Simulation summary

At the DFT (PBEsol) level, rhombohedral ordered Rb₀.₈Li₀.₂F [R3̄m, #166] shows a unit cell volume (hexagonal axes) of 571.5 Å³, a number of atoms in the cell of 30 and a volume per atom of 19.05 Å³. At the DFT (PBEsol) level, rhombohedral CuPd₄O₈ [R3m, #160] shows a unit cell volume (hexagonal axes) of 475.5 Å³ and a number of formula units Z of 3. According to DFT (PBEsol), rhombohedral CaCNP [R3m, #160] has a unit cell volume (hexagonal axes) of 232.1 Å³ and a number of formula units Z of 3. At the PET-MAD-S 1.6 (machine-learned potential) level, hexagonal YPdZn [P6̄2m, #189] shows a unit cell volume (Z = 3) of 175.3 Å³.